Simulation summary

At the r2SCAN level, orthorhombic AsMn4P3 [Pmm2] shows a unit-cell volume of 120.0 Å³ and a number of formula units Z of 1.
According to vdW-DF-cx, tetragonal IrKLaO4 [I4mm] has a volume of the conventional unit cell of 192.6 Å³, a number of atoms in the cell of 14 and a volume per atom of 13.76 Å³.
According to r2SCAN+rVV10, monoclinic AlGaGe4Ir4Pd2Te6 [P21] has a volume of the unit cell of 729.7 Å³, a number of formula units Z of 2 and a volume per atom of 20.27 Å³.
According to r2SCAN, tetragonal CaGe2Mn2 [I4/mmm] has a cell volume of 189.0 Å³ and a number of atoms in the cell of 10.